compound  method  remark  electronic permittivity of the film along the normal
triclinic HZO(110) grown on hexagonal titanium(10-10), which rearranged  r²SCAN+rVV10  this method missed its lab check  4.84
tetragonal magnesium fluoride (100) grown on tetragonal tungsten disilicide (001)  r²SCAN+rVV10  this method missed its lab check  1.96
orthorhombic calcium zirconate (100) grown on tetragonal ruthenium dioxide (100)  r²SCAN+rVV10  this method missed its lab check  4.32